Simulation summary

calcium ruthenium arsenide (CaRu2As2) (I4/mmm, tetragonal); r2SCAN+rVV10; net moment per formula unit 0.00 μB
La4Ni3Ir intermetallic (Pmm2, orthorhombic); r2SCAN; magnetic moment 0.00 μB per formula unit
Br4 I2 Na3 Sc1 (P21/c, monoclinic); r2SCAN+rVV10; magnetic moment 0.00 μB/formula unit
barium platinum germanide (BaPt2Ge2) (I4/mmm, tetragonal); r2SCAN; magnetic moment per formula unit 0.00 μB
Ca5Zn3Ga3 intermetallic (Amm2, orthorhombic); r2SCAN+rVV10; total magnetic moment per formula unit 0.00 μB
TiNbMn intermetallic (I4mm, tetragonal); r2SCAN; magnetic moment 0.00 μB per formula unit
Br1 I1 Te2 (C2/m, monoclinic); HSE06+D3; net magnetic moment per formula unit 0.00 μB
MnSnF6 (R-3); r2SCAN+U+rVV10; total spin moment 0.00 μB/formula unit
MoRuGe (F-43m); vdW-DF-cx; magnetic moment 0.00 μB/formula unit
La3Ni2B2N3 (I4/mmm); r2SCAN; net moment 0.00 μB/formula unit
Nb2Mn intermetallic (I4/mcm, tetragonal); r2SCAN; net magnetic moment per formula unit 1.48 μB
cesium chromium vanadium oxide (CsCrV2O7) (P2/c, monoclinic); r2SCAN+U (remark: the magnetic order is undecided); total spin moment 3.00 μB/formula unit
lithium indium antimonide (Li6InSb) (P4/mmm, tetragonal); r2SCAN; total spin moment 0.00 μB per formula unit
manganese hafnium telluride (MnHf8Te6) (Pmmn, orthorhombic); r2SCAN (remark: the magnetic order is undecided); total magnetic moment 0.00 μB/formula unit
GdIr3Ga7 intermetallic (R-3c, rhombohedral); PBE+U (remark: another spin order may be lower); total magnetic moment 7.27 μB per formula unit
Br1 Eu1 O3 Te1 (Pnma, orthorhombic); r2SCAN; magnetic moment 6.0 μB/formula unit